Simulation summary

Calculations on orthorhombic MgGeN₂ [Pna2₁] with ensemble Monte Carlo (on r²SCAN's valleys corrected by HSE06) yield a fall of the electrons' velocity between the field of its maximum and twice that field of 37 %, a maximum drift velocity of electrons of 2.73 10⁷ cm/s, a field at which electrons reach 90% of their maximum velocity of 210 kV/cm, an electron mobility along the field by Monte Carlo of 1000 cm²/(V s), a field at the electrons' peak velocity of 300 kV/cm and a mean energy of electrons at 300 kV/cm of 0.447 eV.